First-principles data

PET-OMAD-S (machine-learned potential) run on BeZnS₂ (#115) finished: lowest Γ-point phonon frequency excluding acoustic modes (imaginary reported as negative) = 145.6 cm^-1, mean phonon thermal conductivity κ_ph at a temperature of 300 K = 30.36 W m-1 K-1, in-plane (⊥ c) lattice thermal conductivity at 300 K = 34.54 W m-1 K-1, c-axis component of the lattice thermal conductivity tensor at 300 K = 22.01 W m-1 K-1, orientation-averaged phonon thermal conductivity at 300 K for isotopically pure material = 33.92 W m-1 K-1
PBE+rVV10L run on CaF2-type CoSi₂, uniaxial strain ε = +1.5% along [001] finished: lowest Γ-point phonon frequency excluding acoustic modes (imaginary reported as negative) = 315.0 cm^-1
DFT-PBEsol run on WC-type NbN (#187), (112̄0) plane strained biaxially by +2%, remaining dimensions unchanged finished: lowest Γ-point phonon frequency excluding acoustic modes (imaginary reported as negative) = 486.2 cm^-1
DFT (LDA) run on chalcopyrite LiGaSe₂ finished: lowest Γ-point phonon frequency excluding acoustic modes (imaginary reported as negative) = 65.20 cm^-1
SevenNet-l3i5 (machine-learned potential) run on TiNb₂CN₂ (#187) finished: lowest Γ-point phonon frequency excluding acoustic modes (imaginary reported as negative) = 104.9 cm^-1
MACE-MPA-0 (machine-learned potential) run on RuMoCSi (#156) finished: lowest Γ-point phonon frequency excluding acoustic modes (imaginary reported as negative) = 98.59 cm^-1
PET-OMat-S (machine-learned potential) run on Mg₃ZnO₄ (#12), biaxial ε_∥ = +1%, (001) plane finished: lowest Γ-point phonon frequency excluding acoustic modes (imaginary reported as negative) = 132.2 cm^-1
DFT-PBE run on cubic ReO3 (Pm-3m) finished: lowest Γ-point phonon frequency excluding acoustic modes (imaginary reported as negative) = 365.3 cm^-1
DFT-PBEsol run on AlPO₄ (#82), 4 GPa finished: lowest Γ-point phonon frequency excluding acoustic modes (imaginary reported as negative) = 166.3 cm^-1, mean phonon thermal conductivity κ_ph at a temperature of 300 K = 9.085 W m-1 K-1, in-plane (⊥ c) lattice thermal conductivity at 300 K = 9.593 W m-1 K-1, c-axis component of the lattice thermal conductivity tensor at 300 K = 8.070 W m-1 K-1, orientation-averaged phonon thermal conductivity at 300 K for isotopically pure material = 9.089 W m-1 K-1
GFN1-xTB (tight binding) run on InB3P4 (I-42m) finished: lowest Γ-point phonon frequency excluding acoustic modes (imaginary reported as negative) = 108.0 cm^-1
DFT-PBEsol run on HfZrMo₂N₄ (#123) finished: lowest Γ-point phonon frequency excluding acoustic modes (imaginary reported as negative) = -111.6 cm^-1
DFT (LDA) run on AlBP₂ (#115), biaxial ε_∥ = -0.75%, (110) plane finished: lowest Γ-point phonon frequency excluding acoustic modes (imaginary reported as negative) = 186.6 cm^-1
DFT-PBEsol run on wurtzite GeC (#186), 4.5 GPa finished: lowest Γ-point phonon frequency excluding acoustic modes (imaginary reported as negative) = 149.2 cm^-1, mean phonon thermal conductivity κ_ph at a temperature of 300 K = 283.6 W m-1 K-1, in-plane (⊥ c) lattice thermal conductivity at 300 K = 289.1 W m-1 K-1, c-axis component of the lattice thermal conductivity tensor at 300 K = 272.7 W m-1 K-1, orientation-averaged phonon thermal conductivity at 300 K for isotopically pure material = 919.3 W m-1 K-1
PET-MAD-S 1.6 (machine-learned potential) run on ScGaAlN₃ (#107) finished: lowest Γ-point phonon frequency excluding acoustic modes (imaginary reported as negative) = 146.2 cm^-1
DFT-PBEsol run on Ta3MoC2 (P3m1) finished: lowest Γ-point phonon frequency excluding acoustic modes (imaginary reported as negative) = 74.93 cm^-1, phonon-induced electrical resistivity parallel to the basal plane at 300 K = 18.02 uOhm cm, ρ_c (phonon-limited, 300 K) = 15.17 uOhm cm, total EPC strength λ = 0.275, average distance an electron travels between collisions at 300 K = 10.99 nm
SevenNet-l3i5 (machine-learned potential) run on PtCu₃ (#221), biaxial ε_∥ = -0.75%, (111) plane finished: lowest Γ-point phonon frequency excluding acoustic modes (imaginary reported as negative) = 125.3 cm^-1
DFT-PBEsol run on Zn₃S₂Se (#119) finished: lowest Γ-point phonon frequency excluding acoustic modes (imaginary reported as negative) = 66.63 cm^-1, mean phonon thermal conductivity κ_ph at a temperature of 300 K = 17.33 W m-1 K-1, in-plane (⊥ c) lattice thermal conductivity at 300 K = 18.96 W m-1 K-1, orientation-averaged phonon thermal conductivity at 300 K for isotopically pure material = 18.26 W m-1 K-1
PET-OMat-S+D3(BJ) (machine-learned potential) run on In₃GaSe₃S (#156), biaxial ε_∥ = -3%, (0001) plane finished: lowest Γ-point phonon frequency excluding acoustic modes (imaginary reported as negative) = 17.99 cm^-1
PET-OMat-S (machine-learned potential) run on TiTaC (#156) finished: lowest Γ-point phonon frequency excluding acoustic modes (imaginary reported as negative) = 189.8 cm^-1
PET-OMAD-S (machine-learned potential) run on RhSe₂ (#136) finished: lowest Γ-point phonon frequency excluding acoustic modes (imaginary reported as negative) = -117.0 cm^-1
WC run on In2GaN3 (Immm) finished: lowest Γ-point phonon frequency excluding acoustic modes (imaginary reported as negative) = -137.8 cm^-1
DFT-PBEsol run on LaCuS2 (R-3m) finished: lowest Γ-point phonon frequency excluding acoustic modes (imaginary reported as negative) = 68.77 cm^-1
SevenNet-0 (machine-learned potential) run on AlZrC2 (R-3m) finished: lowest Γ-point phonon frequency excluding acoustic modes (imaginary reported as negative) = 207.1 cm^-1
DFT-PBEsol run on half-Heusler TiPdGe finished: lowest Γ-point phonon frequency excluding acoustic modes (imaginary reported as negative) = 207.3 cm^-1, mean high-frequency relative permittivity = 21.58, mean phonon thermal conductivity κ_ph at a temperature of 300 K = 27.75 W m-1 K-1, orientation-averaged phonon thermal conductivity at 300 K for isotopically pure material = 29.56 W m-1 K-1, mean long-wavelength refractive index = 4.646, Δn (n_e − n_o) = 0.000